Simulation summary

Crystal  Symmetry  Functional  Result
IrAsF6  R-3  LC-ωPBE  cell volume V (hexagonal axes) 331.3 Å³; number of atoms in the cell 24
LaNiSb2  P4/nmm  r2SCAN+rVV10  cell volume V 194.2 Å³; number of formula units Z 2; volume per atom 24.28 Å³
La3CSb  P6_3/mmc  r2SCAN+SOC  cell volume V 272.6 Å³; number of atoms in the cell 10
TaNb2VO10  P-4  DFT-PBEsol  cell volume V 190.5 Å³; number of formula units Z 1
Ti4InSnC2  P-6m2  DFT-PBEsol  cell volume V (Z = 1) 116.8 Å³
TlAg47S24  P2/m  r2SCANh  cell volume V 1493 Å³; number of formula units Z 1; volume per atom 20.73 Å³
YS2  C2/m  DFT-r2SCAN  cell volume V 275.8 Å³; number of formula units Z 4; volume per atom 22.98 Å³
Ga4Te3Se  Pm  PBEsol+D3(BJ)  cell volume V 214.5 Å³; number of formula units Z 1
Ba2IrAl  R3m  HISS  cell volume V (hexagonal axes) 446.9 Å³; number of atoms in the cell 12
KCo2Cr3S8  C2/m  DFT-r2SCAN  cell volume V 486.4 Å³; number of atoms in the cell 28
PtZn7Cd  Fmm2  WC  cell volume V 514.6 Å³; number of formula units Z 4; volume per atom 14.29 Å³
MnFe2O4  Pmn21  r2SCAN+U  cell volume V 198.7 Å³; number of formula units Z 2
Ta2Nb6O  I4/mmm  DFT-r2SCAN  cell volume V 303.7 Å³; number of formula units Z 2
BaCdBiF  P4/nmm  DFT-r2SCAN  cell volume V 215.4 Å³; number of atoms in the cell 8
Rb2YGaBr6  R-3  DFT-HSE06  cell volume V (hexagonal axes) 1145 Å³; number of formula units Z 3
Li2RaSiS4  I-42m  OFR2  cell volume V (Z = 2) 355.2 Å³
TaGe  P63/mmc  DFT-PBE  cell volume V 88.89 Å³; number of formula units Z 2
B2 CoAl  Pm-3m  DFT-PBE  cell volume V (Z = 1) 23.17 Å³; volume per atom 11.59 Å³
InGa2N3  P3m1  GFN1-xTB (tight binding)  cell volume V (6 atoms) 85.37 Å³
Ag21Hg3Si7BO32  R3  DFT-r2SCAN  cell volume V (hexagonal axes) 2523 Å³; number of formula units Z 3
Cr3OsO8  Cmmm  DFT-r2SCAN  cell volume V 238.1 Å³; number of formula units Z 2; volume per atom 9.920 Å³
TiNi4Al5  P4/mmm  DFT-r2SCAN  cell volume V (10 atoms) 125.8 Å³
zinc-blende GaAs  F-43m  SCAN  cell volume V (8 atoms) 182.6 Å³
AgH2F3  C2/c  DFT-r2SCAN  cell volume V 244.6 Å³; number of atoms in the cell 24; volume per atom 10.19 Å³